Simulation summary

compound; space group; functional; result
CsCl-type AuY; -; SCAN; unit cell volume (2 atoms) 45.15 Å³
LiTaO3; R-3c; r²SCAN; "unit cell volume (hexagonal axes) 318.2 Å³; number of atoms in the cell 30"
AsSeCl; P3m1; LDA; unit cell volume (Z = 1) 67.63 Å³
inverse spinel lithium tetrafluoronickelate(II); P4122; r2SCAN+U; unit cell volume (28 atoms) 282.5 Å³
CaY2O4; Fd-3m; r²SCAN; "unit cell volume 884.8 Å³; number of formula units Z 8"
InGa3Al2P6; Pmm2; PET-OMAD-S+D3(BJ) (machine-learned potential); "unit cell volume 245.8 Å³; number of atoms in the cell 12"
HfPt5Al; P4/mmm; r²SCAN; unit cell volume (7 atoms) 112.6 Å³
Hf6Si2BC; C2/m; r²SCAN; "unit cell volume 334.8 Å³; number of atoms in the cell 20"
Ga2AlP3; Cc; HSE06; unit cell volume (24 atoms) 490.8 Å³
AgCu2Al4; I4/mmm; r²SCAN; unit cell volume (14 atoms) 215.3 Å³
WMoSi2; P4mm; LAK; "unit cell volume (4 atoms) 57.01 Å³; volume per atom 14.25 Å³"
NbRh3Pd2; R3m; r²SCAN; "unit cell volume (hexagonal axes, 72 atoms) 1053 Å³; volume per atom 14.62 Å³"